First-principles data

crystal  space group  system  theory  remark  result
PbSrTeO$_6$  P312  same cell size and shape as SrSnTeO$_6$  PBEsol  -  G$_{VRH}$ 39.53 GPa; Young's modulus E in the Hill approximation 105.7 GPa; C11 209.7 GPa; C12 129.6 GPa; C13 69.12 GPa
wurtzite BeS  P6$_3$mc  -1.5% isotropic strain within the (11$\bar{2}$0) plane  SevenNet-l3i5+D3(BJ) (machine-learned potential)  -  V/N 13.8 Å^3/atom
Co in place of Ni at the interface of NiSi2(001) on Si(001)  -  1.69×10¹⁴ per cm²  r2SCAN  an idealized interface; this method failed its lab check  electron injection barrier at the contact 0.24 eV; Schottky barrier height for holes 0.54 eV
LaCaNS  R3m  300 K  r2SCAN  -  size of cubic forces relative to harmonic forces in per cent for classical thermal motion 15; percent 4-phonon contribution to τ⁻¹ of heat-carrying phonons 9; wave-like tunneling share of κ$_L$ in percent 3
monoclinic WO$_3$  P2$_1$/c  -  HSE06  doubtful  lowest optical phonon frequency at Γ (imaginary shown as negative) 33.23 cm^-1
WNbO$_5$  P4/n  -  r²SCAN+U  -  mass per unit volume 6.15 g/cm^3; ΔE vs. competing phases 65 meV atom⁻¹
CuFeHf$_2$  Fm$\bar{3}$m  -  HSE06  -  V/N 16.8 Å^3/atom
Ag5Au4Zn  P-1  -  r2SCAN  -  plasma frequency 7.55 eV; root mean square (RMS) electron velocity on the Fermi surface 11.9 ×10⁵ m/s; figure of merit ρ$_{0λ}$ 10.6 ×10⁻¹⁶ Ω m²; minimum unscreened plasma frequency 6.95 eV; Drude plasma energy (maximum over directions) 7.97 eV; product of bulk resistivity and mean free path (ρ$_{0λ}$) along the optimal axis 9.66 ×10⁻¹⁶ Ω m²
(001) Co$_2$WB$_4$ surface  Immm  -  r2SCAN  -  DFT-r2SCAN adsorption energy of atomic oxygen -0.46 eV
Pt5Ag3  Amm2  -  r2SCAN  -  average Bader volume of Pt 16.7 Å^3; average Bader volume of Ag 14.5 Å^3
Ti2WO6  C2/m  -  GW (G0W0 from HSE06)  -  energy separation between the spin-up and spin-down valence band maxima 3.05 eV; energy separation between the spin-up and spin-down conduction band minima 0.37 eV; QP renormalization factor Z$_{VBM}$ 0.74; quasiparticle renormalization factor Z at the CBM 0.74
W$_2$VTe$_2$Se$_4$  P3m1  -  r²SCAN+rVV10  -  mass per unit volume 7.99 g/cm^3
CoLaGeSi  P2$_1$/m  -  r2SCAN  -  V/N 18.5 Å^3/atom
CdCu$_2$B$_2$O$_6$  P2$_1$/c  -  HSE06  -  max. abs. magnetic moment per Cu atom (within atomic spheres) 0.75 Bohr magnetons; max. abs. magnetic moment per O atom (within atomic spheres) 0.15 Bohr magnetons
CdAl4As4S  R3m  -  HSE06  -  theoretical bandgap energy 2.30 eV
BiSnPd$_4$Mg$_2$  R$\bar{3}$m  -  r2SCAN  -  number of 6s electrons per bismuth atom in filled states 1.8; mean energy of the filled bismuth 6s states measured from the Fermi level -11.35 eV; number of 6p electrons per bismuth atom in filled states 3.7; mean energy of the filled bismuth 6p states measured from the Fermi level -3.85 eV
AgLiSe  Pmn2$_1$  -  LDA  -  V/N 18.7 Å^3/atom
SnBeN$_2$  Pna2$_1$  -  r2SCAN  -  energy above the ground-state hull 57 meV atom⁻¹; cohesive energy E$_c$ 4.62 eV/atom; mass per unit volume 5.91 g/cm^3; formation energy E$_f$ calculated with spin–orbit coupling (SOC) -0.453 eV/atom
NiYSb  F$\bar{4}$3m  As-for-Sb substitution (AsSb), at the chemical potential limit most favorable to the defect  r²SCAN with HSE06 band edges  -  defect formation enthalpy with the Fermi energy at midgap 0.67 eV
BaPO3F  P21/c  -  r2SCAN  -  bulk elastic modulus 54 GPa
B1 MgO  -  Ti-F pair (TiMg–FO)  PBE0  -  binding energy E$_b$ for F$_{O}^{•}$ + Ti$_{Mg}^{••}$ ⇌ (F$_{O}$-Ti$_{Mg}$)$^{•••}$ (> 0 is attractive) -1.21 eV; binding energy E$_b$ for F$_{O}^{•}$ + Ti$_{Mg}^{•}$ ⇌ (F$_{O}$-Ti$_{Mg}$)$^{••}$ (> 0 is attractive) -0.70 eV; binding energy E$_b$ for F$_{O}^{•}$ + Ti$_{Mg}^{×}$ ⇌ (F$_{O}$-Ti$_{Mg}$)$^{•}$ (> 0 is attractive) 0.01 eV
BiTiS$_2$  P$\bar{6}$m2  shear strain of +1.8% between the [11$\bar{2}$0] and [0001] directions  HSE06  -  lowest optical phonon frequency at Γ (imaginary shown as negative) 46.12 cm^-1
Cu4MnTe4  C2/m  -  r²SCAN+U  -  bulk elastic modulus 46 GPa
PdAuIn2  P-3m1  -3% biaxial strain in the (0001) plane  r2SCAN  -  lowest optical phonon frequency at Γ (imaginary shown as negative) 93.25 cm^-1